Calculated properties

Calculations on Mg7CdGe8As12P4 (P1) with r²SCANh yield a unit-cell volume of 763.8 Å³ and a number of formula units Z of 1. With r2SCAN, we obtain for AgSeO4 (C2/c) a unit-cell volume (24 atoms) of 371.8 Å³ and a volume per atom of 15.49 Å³. With SOGGA, we obtain for ordered Ba$_{0.5}$Ca$_{0.5}$Ta$_{0.5}$Nb$_{0.5}$O$_3$ (F$\bar{4}$3m, no. 216) a volume of the conventional unit cell (40 atoms) of 521.0 Å³ and a volume per atom of 13.02 Å³. Calculations on Ba5SrTi4O14 (Amm2) with CHGNet 0.3.0 (machine-learned potential) yield a cell volume of 697.4 Å³, a number of formula units Z of 2 and a volume per atom of 14.53 Å³. With PET-OMat-S (machine-learned potential), we obtain for WC$_2$SiO$_8$ (Pm, no. 6) a unit cell volume (Z = 1) of 143.5 Å³. Calculations on BaCdOTe (P4/nmm) with r2SCAN yield a volume of the conventional unit cell of 226.2 Å³ and a number of atoms in the cell of 8. Calculations on ordered Co$_2$Si$_{0.25}$Ge$_{0.75}$ (Pm$\bar{3}$m, no. 221) with PBEsol yield a volume of the unit cell (12 atoms) of 150.1 Å³ and a volume per atom of 12.51 Å³. With r2SCAN, we obtain for Ca$_3$Rh$_4$Ge$_{13}$ (Pm$\bar{3}$n, no. 223) a cell volume (40 atoms) of 734.4 Å³. With PBEsol, we obtain for TlGa$_2$ (I4/mmm, no. 139) a volume of the conventional unit cell of 130.1 Å³ and a number of atoms in the cell of 6. Calculations on TaNbRh$_6$ (P4/mmm, no. 123) with PBEsol yield a unit cell volume of 113.7 Å³ and a number of formula units Z of 1. With r²SCAN+rVV10, we obtain for ReO$_2$Cl$_3$ (Pnnm, no. 58) a volume of the conventional unit cell of 492.2 Å³ and a number of atoms in the cell of 24. With LDA, we obtain for TaAg$_2$In (P4mm, no. 99) a unit cell volume (4 atoms) of 68.89 Å³ and a volume per atom of 17.22 Å³.